Simulation summary

Cs3TiCl6 in C2/c, No. 15 / r2SCAN+U+rVV10 shifted to the HSE06 gap / E_onset (direct absorption, α = 1/μm): 4.74 eV / calculated absorption onset relative to the band gap: 1.93 eV / E_onset (direct absorption, α = 10/μm): 4.91 eV / optical absorption coefficient for vertical transitions at a wavelength of 589 nm: 0.00 per μm / ideal solar conversion efficiency of a 0.5 micron thick PV cell without phonon-assisted absorption: 0.4 %
CaAl2GeO6 in C2/c, No. 15 / r2SCAN shifted to the HSE06 gap / E_onset (direct absorption, α = 1/μm): 5.32 eV / calculated absorption onset relative to the band gap: 0.08 eV / E_onset (direct absorption, α = 10/μm): 6.79 eV / optical absorption coefficient for vertical transitions at a wavelength of 589 nm: 0.00 per μm / ideal solar conversion efficiency of a 0.5 micron thick PV cell without phonon-assisted absorption: 0.0 %
LaAg5Cl8 in I-4 / r2SCAN shifted to the HSE06 gap / E_onset (direct absorption, α = 1/μm): 4.05 eV / calculated absorption onset relative to the band gap: 0.63 eV / E_onset (direct absorption, α = 10/μm): 4.62 eV / optical absorption coefficient for vertical transitions at a wavelength of 589 nm: 0.00 per μm / ideal solar conversion efficiency of a 0.5 micron thick PV cell without phonon-assisted absorption: 0.1 %
Cs2NaCrH6 in P-3m1, No. 164 / r2SCAN shifted to the HSE06 gap / E_onset (direct absorption, α = 1/μm): 5.31 eV / calculated absorption onset relative to the band gap: 0.49 eV / E_onset (direct absorption, α = 10/μm): 5.87 eV / optical absorption coefficient for vertical transitions at a wavelength of 589 nm: 0.00 per μm / ideal solar conversion efficiency of a 0.5 micron thick PV cell without phonon-assisted absorption: 0.0 %
BaSi2O5 in C2/c / r2SCAN shifted to the HSE06 gap / E_onset (direct absorption, α = 1/μm): 6.90 eV / calculated absorption onset relative to the band gap: 0.33 eV / E_onset (direct absorption, α = 10/μm): 8.14 eV / optical absorption coefficient for vertical transitions at a wavelength of 589 nm: 0.00 per μm / ideal solar conversion efficiency of a 0.5 micron thick PV cell without phonon-assisted absorption: 0.0 %
Fr3Na2F5 in I4/mmm, No. 139 / r2SCAN shifted to the HSE06 gap with spin–orbit coupling / E_onset (direct absorption, α = 1/μm): 6.90 eV / calculated absorption onset relative to the band gap: 0.56 eV / E_onset (direct absorption, α = 10/μm): 7.99 eV / optical absorption coefficient for vertical transitions at a wavelength of 589 nm: 0.00 per μm / ideal solar conversion efficiency of a 0.5 micron thick PV cell without phonon-assisted absorption: 0.0 %
Na2MnCl4 in Pbam, No. 55 / r2SCAN+U shifted to the HSE06 gap / E_onset (direct absorption, α = 1/μm): 5.88 eV / calculated absorption onset relative to the band gap: 0.69 eV / E_onset (direct absorption, α = 10/μm): 6.69 eV / optical absorption coefficient for vertical transitions at a wavelength of 589 nm: 0.00 per μm / ideal solar conversion efficiency of a 0.5 micron thick PV cell without phonon-assisted absorption: 0.0 %
KPuTiO6 in P-31c / r2SCAN shifted to the HSE06 gap / E_onset (direct absorption, α = 1/μm): 3.23 eV / calculated absorption onset relative to the band gap: 0.12 eV / E_onset (direct absorption, α = 10/μm): 3.43 eV / optical absorption coefficient for vertical transitions at a wavelength of 589 nm: 0.00 per μm / ideal solar conversion efficiency of a 0.5 micron thick PV cell without phonon-assisted absorption: 2.7 %
CmI2Br in C2/m, No. 12 / r2SCAN+rVV10 shifted to the HSE06 gap / E_onset (direct absorption, α = 1/μm): 4.02 eV / calculated absorption onset relative to the band gap: 0.25 eV / E_onset (direct absorption, α = 10/μm): 4.26 eV / optical absorption coefficient for vertical transitions at a wavelength of 589 nm: 0.00 per μm / ideal solar conversion efficiency of a 0.5 micron thick PV cell without phonon-assisted absorption: 0.0 %
Gd2O2ICl in P4mm, No. 99 / r2SCAN+rVV10 shifted to the HSE06 gap / E_onset (direct absorption, α = 1/μm): 4.99 eV / calculated absorption onset relative to the band gap: 0.35 eV / E_onset (direct absorption, α = 10/μm): 5.68 eV / optical absorption coefficient for vertical transitions at a wavelength of 589 nm: 0.00 per μm / ideal solar conversion efficiency of a 0.5 micron thick PV cell without phonon-assisted absorption: 0.0 %
C14H16F2N2O3 in P-1, No. 2 / r2SCAN+rVV10 shifted to the HSE06 gap / E_onset (direct absorption, α = 1/μm): 4.50 eV / calculated absorption onset relative to the band gap: 0.05 eV / E_onset (direct absorption, α = 10/μm): 4.55 eV / optical absorption coefficient for vertical transitions at a wavelength of 589 nm: 0.00 per μm / ideal solar conversion efficiency of a 0.5 micron thick PV cell without phonon-assisted absorption: 0.0 %
BaPb2BrF5 in P4/nmm, No. 129 / r2SCAN shifted to the HSE06 gap with spin–orbit coupling / E_onset (direct absorption, α = 1/μm): 4.23 eV / calculated absorption onset relative to the band gap: 0.25 eV / E_onset (direct absorption, α = 10/μm): 4.58 eV / optical absorption coefficient for vertical transitions at a wavelength of 589 nm: 0.00 per μm / ideal solar conversion efficiency of a 0.5 micron thick PV cell without phonon-assisted absorption: 0.0 %
Sr3Cu2Sc2O5S2 in I4/mmm, No. 139 / r2SCAN shifted to the HSE06 gap / E_onset (direct absorption, α = 1/μm): 3.15 eV / calculated absorption onset relative to the band gap: 0.05 eV / E_onset (direct absorption, α = 10/μm): 4.07 eV / optical absorption coefficient for vertical transitions at a wavelength of 589 nm: 0.00 per μm / ideal solar conversion efficiency of a 0.5 micron thick PV cell without phonon-assisted absorption: 3.0 %
Cs2MgVCl6 in P-3m1, No. 164 / r2SCAN+U+rVV10 shifted to the HSE06 gap / E_onset (direct absorption, α = 1/μm): 5.43 eV / calculated absorption onset relative to the band gap: 0.85 eV / E_onset (direct absorption, α = 10/μm): 7.05 eV / optical absorption coefficient for vertical transitions at a wavelength of 589 nm: 0.00 per μm / ideal solar conversion efficiency of a 0.5 micron thick PV cell without phonon-assisted absorption: 0.0 %
CeCd(PO4)2 in I-4m2, No. 119 / r2SCAN shifted to the HSE06 gap / E_onset (direct absorption, α = 1/μm): 3.13 eV / calculated absorption onset relative to the band gap: 0.06 eV / E_onset (direct absorption, α = 10/μm): 3.23 eV / optical absorption coefficient for vertical transitions at a wavelength of 589 nm: 0.00 per μm / ideal solar conversion efficiency of a 0.5 micron thick PV cell without phonon-assisted absorption: 3.2 %
NaAcFeH6 in P3m1, No. 156 / r2SCAN shifted to the HSE06 gap / E_onset (direct absorption, α = 1/μm): 3.29 eV / calculated absorption onset relative to the band gap: 0.35 eV / E_onset (direct absorption, α = 10/μm): 3.66 eV / optical absorption coefficient for vertical transitions at a wavelength of 589 nm: 0.00 per μm / ideal solar conversion efficiency of a 0.5 micron thick PV cell without phonon-assisted absorption: 2.4 %
SnGeO4 in I4_1md, No. 109 / r2SCAN shifted to the HSE06 gap / E_onset (direct absorption, α = 1/μm): 3.81 eV / calculated absorption onset relative to the band gap: 0.75 eV / E_onset (direct absorption, α = 10/μm): 5.20 eV / optical absorption coefficient for vertical transitions at a wavelength of 589 nm: 0.00 per μm / ideal solar conversion efficiency of a 0.5 micron thick PV cell without phonon-assisted absorption: 0.3 %
C7H3N4I in P2_1, No. 4 / r2SCAN+rVV10 shifted to the HSE06 gap / E_onset (direct absorption, α = 1/μm): 3.60 eV / calculated absorption onset relative to the band gap: 0.16 eV / E_onset (direct absorption, α = 10/μm): 3.66 eV / optical absorption coefficient for vertical transitions at a wavelength of 589 nm: 0.00 per μm / ideal solar conversion efficiency of a 0.5 micron thick PV cell without phonon-assisted absorption: 0.9 %
HgSb2F12 in P-1, No. 2 / r2SCAN+rVV10 shifted to the HSE06 gap / E_onset (direct absorption, α = 1/μm): 5.63 eV / calculated absorption onset relative to the band gap: 0.39 eV / E_onset (direct absorption, α = 10/μm): 6.50 eV / optical absorption coefficient for vertical transitions at a wavelength of 589 nm: 0.00 per μm / ideal solar conversion efficiency of a 0.5 micron thick PV cell without phonon-assisted absorption: 0.0 %
C22H24Cl4Cu2N6S2 in P-1, No. 2 / r2SCAN+rVV10 shifted to the HSE06 gap / E_onset (direct absorption, α = 1/μm): 3.28 eV / calculated absorption onset relative to the band gap: 0.00 eV / E_onset (direct absorption, α = 10/μm): 4.94 eV / optical absorption coefficient for vertical transitions at a wavelength of 589 nm: 0.00 per μm / ideal solar conversion efficiency of a 0.5 micron thick PV cell without phonon-assisted absorption: 1.3 %
C11H15NO3 in P-1, No. 2 / r2SCAN+rVV10 shifted to the HSE06 gap / E_onset (direct absorption, α = 1/μm): 4.35 eV / calculated absorption onset relative to the band gap: 0.06 eV / E_onset (direct absorption, α = 10/μm): 4.37 eV / optical absorption coefficient for vertical transitions at a wavelength of 589 nm: 0.00 per μm / ideal solar conversion efficiency of a 0.5 micron thick PV cell without phonon-assisted absorption: 0.0 %
Na2Y2B2TeO10 in P2_1/c, No. 14 / r2SCAN shifted to the HSE06 gap / E_onset (direct absorption, α = 1/μm): 5.46 eV / calculated absorption onset relative to the band gap: 0.42 eV / E_onset (direct absorption, α = 10/μm): 5.91 eV / optical absorption coefficient for vertical transitions at a wavelength of 589 nm: 0.00 per μm / ideal solar conversion efficiency of a 0.5 micron thick PV cell without phonon-assisted absorption: 0.0 %
C21H14N4 in P-1, No. 2 / r2SCAN+rVV10 shifted to the HSE06 gap / E_onset (direct absorption, α = 1/μm): 4.35 eV / calculated absorption onset relative to the band gap: 0.07 eV / E_onset (direct absorption, α = 10/μm): 4.43 eV / optical absorption coefficient for vertical transitions at a wavelength of 589 nm: 0.00 per μm / ideal solar conversion efficiency of a 0.5 micron thick PV cell without phonon-assisted absorption: 0.0 %
BaSn(SO4)2 in P-3 / r2SCAN shifted to the HSE06 gap / E_onset (direct absorption, α = 1/μm): 5.16 eV / calculated absorption onset relative to the band gap: 0.06 eV / E_onset (direct absorption, α = 10/μm): 5.16 eV / optical absorption coefficient for vertical transitions at a wavelength of 589 nm: 0.00 per μm / ideal solar conversion efficiency of a 0.5 micron thick PV cell without phonon-assisted absorption: 0.0 %
C7H8N2OS in P2_1/c, No. 14 / r2SCAN+rVV10 shifted to the HSE06 gap / E_onset (direct absorption, α = 1/μm): 4.48 eV / calculated absorption onset relative to the band gap: 0.04 eV / E_onset (direct absorption, α = 10/μm): 4.48 eV / optical absorption coefficient for vertical transitions at a wavelength of 589 nm: 0.00 per μm / ideal solar conversion efficiency of a 0.5 micron thick PV cell without phonon-assisted absorption: 0.0 %
MgInPuCl6 in P-31c, No. 163 / r2SCAN+rVV10 shifted to the HSE06 gap / E_onset (direct absorption, α = 1/μm): 3.36 eV / calculated absorption onset relative to the band gap: 0.22 eV / E_onset (direct absorption, α = 10/μm): 5.70 eV / optical absorption coefficient for vertical transitions at a wavelength of 589 nm: 0.00 per μm / ideal solar conversion efficiency of a 0.5 micron thick PV cell without phonon-assisted absorption: 1.0 %
AgMgHg2F8 in P-1, No. 2 / r2SCAN shifted to the HSE06 gap / E_onset (direct absorption, α = 1/μm): 2.96 eV / calculated absorption onset relative to the band gap: 0.01 eV / E_onset (direct absorption, α = 10/μm): 2.97 eV / optical absorption coefficient for vertical transitions at a wavelength of 589 nm: 0.00 per μm / ideal solar conversion efficiency of a 0.5 micron thick PV cell without phonon-assisted absorption: 2.8 %
KLiLa2Br8 in P2/m / r2SCAN+rVV10 shifted to the HSE06 gap / E_onset (direct absorption, α = 1/μm): 4.80 eV / calculated absorption onset relative to the band gap: 0.14 eV / E_onset (direct absorption, α = 10/μm): 5.02 eV / optical absorption coefficient for vertical transitions at a wavelength of 589 nm: 0.00 per μm / ideal solar conversion efficiency of a 0.5 micron thick PV cell without phonon-assisted absorption: 0.0 %
NH4La(C2O4)2 in P21/c / r2SCAN+rVV10 shifted to the HSE06 gap / E_onset (direct absorption, α = 1/μm): 5.14 eV / calculated absorption onset relative to the band gap: 0.27 eV / E_onset (direct absorption, α = 10/μm): 6.10 eV / optical absorption coefficient for vertical transitions at a wavelength of 589 nm: 0.00 per μm / ideal solar conversion efficiency of a 0.5 micron thick PV cell without phonon-assisted absorption: 0.0 %
K4VF6 in R-3c, No. 167 / r2SCAN+U shifted to the HSE06 gap / E_onset (direct absorption, α = 1/μm): 4.73 eV / calculated absorption onset relative to the band gap: 1.55 eV / E_onset (direct absorption, α = 10/μm): 8.46 eV / optical absorption coefficient for vertical transitions at a wavelength of 589 nm: 0.00 per μm / ideal solar conversion efficiency of a 0.5 micron thick PV cell without phonon-assisted absorption: 0.0 %
K2PdF4 in C2/m, No. 12 / r2SCAN shifted to the HSE06 gap / E_onset (direct absorption, α = 1/μm): 4.45 eV / calculated absorption onset relative to the band gap: 0.09 eV / E_onset (direct absorption, α = 10/μm): 7.24 eV / optical absorption coefficient for vertical transitions at a wavelength of 589 nm: 0.00 per μm / ideal solar conversion efficiency of a 0.5 micron thick PV cell without phonon-assisted absorption: 0.0 %
SrPtUO6 in P-31c, No. 163 / r2SCAN shifted to the HSE06 gap / E_onset (direct absorption, α = 1/μm): 3.45 eV / calculated absorption onset relative to the band gap: 0.36 eV / E_onset (direct absorption, α = 10/μm): 4.17 eV / optical absorption coefficient for vertical transitions at a wavelength of 589 nm: 0.00 per μm / ideal solar conversion efficiency of a 0.5 micron thick PV cell without phonon-assisted absorption: 1.6 %